formula; symmetry; theory; remark; result
Ni2Pd3Cu2Ag; No. 115; r2SCAN; -; net magnetic moment 2.28 μB/formula unit
Ti2PoO6; No. 5; HSE06; -; total magnetic moment 0.00 μB per formula unit
La2Fe2MnRhSi4; No. 21; PBEsol; another spin order may be lower; total spin moment 0.77 μB per formula unit
SeVO4F; No. 15; r2SCAN; another spin order may be lower; total magnetic moment 2.00 μB per formula unit
K4InBr5; No. 87; vdW-DF-cx; -; total spin moment 0.00 μB per formula unit
W3Se5S; No. 12; r2SCAN+rVV10; -; total magnetic moment 0.00 μB/formula unit
CoAuSe4; No. 10; r2SCAN; -; total magnetic moment per formula unit 0.00 μB
EuAgBi; No. 186; PBEsol; -; magnetic moment 7.00 μB/formula unit
TiPdSi; No. 189; r2SCAN; -; total spin moment per formula unit 0.00 μB
V4Os2BeAl; No. 6; r2SCAN; -; total spin moment 0.00 μB per formula unit
Ce3Ga5; No. 63; PBE; -; total magnetic moment 0.00 μB/formula unit
Tl2ZrTe3; No. 12; r2SCAN+rVV10; -; net magnetic moment 0.00 μB/formula unit
LaYMnRh2; No. 59; r2SCAN; another spin order may be lower; magnetic moment per formula unit 4.24 μB
Ru3Co2NiCu2; No. 21; PBEsol; another spin order may be lower; total spin moment 2.43 μB/formula unit
Mn3InAl5; No. 129; r2SCAN; -; total magnetic moment 3.75 μB/formula unit
Cu3MnO5; No. 2; r2SCAN; -; magnetic moment 0.00 μB/formula unit
Ba2CuP2; C2/m; r2SCAN+rVV10; -; total spin moment 0.00 μB per formula unit
NdCo2As2; I4/mmm; TASK; -; total spin moment 5.41 μB/formula unit
Fe4Ni3; No. 2; r2SCAN; -; magnetic moment 13.36 μB/formula unit
K2TcF6; No. 136; r2SCAN; -; total magnetic moment 3.00 μB/formula unit
HoFe2Al; No. 51; r2SCAN; "4f moments left out; the magnetic order is undecided"; magnetic moment 4.21 μB per formula unit
RhHgCd; No. 47; r2SCAN+rVV10; -; magnetic moment 0.00 μB per formula unit
YNiMnZn; R3m; vdW-DF-C09; another spin order may be lower; total magnetization 3.09 μB per formula unit
MgRu2Sb; No. 139; r2SCAN; -; net moment 0.00 μB/formula unit